Calculations on Tb4Co3Ga16 (P4/mmm) with DFT (r2SCAN) yield an Im ε_inter at ħω = 0.5 eV of 33, an Im ε_inter at ħω = 0.75 eV of 31, an Im ε_inter at ħω = 1 eV of 43, an Im ε_inter at ħω = 1.25 eV of 37, an Im ε_inter at ħω = 1.5 eV of 36 and an Im ε_inter at ħω = 2 eV of 30.